First-principles data

With DFT (r2SCAN), we obtain for ScSn [Fm-3m] a volume of the unit cell of 205.9 Å³, a number of atoms in the cell of 8 and a volume per atom of 25.74 Å³.
Calculations on yttrium cobalt oxide (YCo3O6) [#12] with DFT (r2SCAN) yield a unit cell volume (20 atoms) of 214.6 Å³ and a volume per atom of 10.73 Å³.
With optB88-vdW, we obtain for α-cesium antimony chloride [#150] a volume of the unit cell (Z = 1) of 454.4 Å³ and a volume per atom of 32.46 Å³.
With MACE-MPA-0 (machine-learned potential), we obtain for chromium tin nitride (Cr3SnN) [#166] a unit-cell volume (hexagonal axes, 15 atoms) of 176.0 Å³.
With HISS, we obtain for Ni3ZnAl2 intermetallic [#123] a conventional cell volume (6 atoms) of 69.76 Å³.
Calculations on K5AuO2Se [#123] with hybrid DFT (HSE06) yield a unit cell volume of 257.2 Å³ and a number of formula units Z of 1.
Calculations on TaMo2Si6 [C222] with DFT (r2SCAN) yield a unit cell volume (18 atoms) of 245.9 Å³.
Calculations on scandium aluminate [#155] with DFT (PBE) yield a cell volume V (hexagonal axes, Z = 6) of 309.5 Å³ and a volume per atom of 10.32 Å³.
With DFT-LDA, we obtain for Sc4RuAg3 intermetallic [#123] a conventional cell volume (Z = 1) of 141.1 Å³.
Calculations on ferroelectric LN with revPBE yield a volume of the unit cell (hexagonal axes, Z = 6) of 336.3 Å³.
Calculations on tin(II) phosphite [#146] with r²SCAN+rVV10 yield a unit cell volume (hexagonal axes, Z = 3) of 284.9 Å³.
With r²SCAN+rVV10, we obtain for bismuth aluminum selenide (BiAl2Se5) [#1] a unit-cell volume of 1319 Å³ and a number of atoms in the cell of 48.